{"formula": "MgCd2S3", "sg": "Cmc21", "xc": "r2SCAN meta-GGA", "largest principal value of the r2SCAN BTE lattice thermal conductivity tensor at 300 K [W m-1 K-1]": 7.57}
{"formula": "rhombohedral Ge4TeSe3", "sg": "R3m", "xc": "r²SCAN+rVV10", "largest principal value of the r2SCAN BTE lattice thermal conductivity tensor at 300 K [W m-1 K-1]": 2.45}
{"formula": "orthorhombic InO(OH)", "sg": "Pmn21", "xc": "r2SCAN meta-GGA", "largest principal value of the r2SCAN BTE lattice thermal conductivity tensor at 300 K [W m-1 K-1]": 22.47}
{"formula": "MgZnTeSe", "sg": "P3m1", "case": "temperature: 300", "xc": "r2SCAN meta-GGA", "largest principal value of the r2SCAN BTE lattice thermal conductivity tensor at 300 K [W m-1 K-1]": 14.46, "directionally averaged lattice thermal conductivity κ_l at 300 K for a monoisotopic composition (Peierls–Boltzmann equation, r2SCAN) [W m-1 K-1]": 13.95, "four-phonon scattering rate of heat-carrying phonons normalized to their total rate at 300 K (Boltzmann equation, r2SCAN functional) [%]": 16.2, "phonon mean free path at 50% cumulative lattice thermal conductivity at 300 K (BTE, r2SCAN) [nm]": 109.6, "a-axis lattice thermal conductivity at 300 K (r2SCAN, phonon BTE) [W m-1 K-1]": 14.46, "lattice thermal conductivity along the b axis at 300 K (BTE, r2SCAN) [W m-1 K-1]": 14.46}
{"formula": "rhombohedral cadmium beryllium sulfide CdBe3S4", "sg": "R3m", "xc": "r2SCAN meta-GGA", "largest principal value of the r2SCAN BTE lattice thermal conductivity tensor at 300 K [W m-1 K-1]": 20.37}
{"formula": "monoclinic Zn2TeS", "sg": "Cm", "xc": "r²SCAN+rVV10", "largest principal value of the r2SCAN BTE lattice thermal conductivity tensor at 300 K [W m-1 K-1]": 12.46}
{"formula": "rhombohedral magnesium scandium niobium oxide Mg2ScNbO6", "sg": "R3", "case": "temperature: 300", "xc": "r2SCAN meta-GGA", "largest principal value of the r2SCAN BTE lattice thermal conductivity tensor at 300 K [W m-1 K-1]": 9.03, "directionally averaged lattice thermal conductivity κ_l at 300 K for a monoisotopic composition (Peierls–Boltzmann equation, r2SCAN) [W m-1 K-1]": 8.89, "four-phonon scattering rate of heat-carrying phonons normalized to their total rate at 300 K (Boltzmann equation, r2SCAN functional) [%]": 3.0, "phonon mean free path at 50% cumulative lattice thermal conductivity at 300 K (BTE, r2SCAN) [nm]": 49.7, "a-axis lattice thermal conductivity at 300 K (r2SCAN, phonon BTE) [W m-1 K-1]": 8.78, "lattice thermal conductivity along the b axis at 300 K (BTE, r2SCAN) [W m-1 K-1]": 8.78}
{"formula": "orthorhombic zinc beryllium telluride ZnBe2Te3", "sg": "Imm2", "case": "temperature: 300", "xc": "r²SCAN+rVV10", "largest principal value of the r2SCAN BTE lattice thermal conductivity tensor at 300 K [W m-1 K-1]": 25.03, "directionally averaged lattice thermal conductivity κ_l at 300 K for a monoisotopic composition (Peierls–Boltzmann equation, r2SCAN) [W m-1 K-1]": 23.73, "four-phonon scattering rate of heat-carrying phonons normalized to their total rate at 300 K (Boltzmann equation, r2SCAN functional) [%]": 8.4, "phonon mean free path at 50% cumulative lattice thermal conductivity at 300 K (BTE, r2SCAN) [nm]": 159.9, "a-axis lattice thermal conductivity at 300 K (r2SCAN, phonon BTE) [W m-1 K-1]": 18.97, "lattice thermal conductivity along the b axis at 300 K (BTE, r2SCAN) [W m-1 K-1]": 25.03}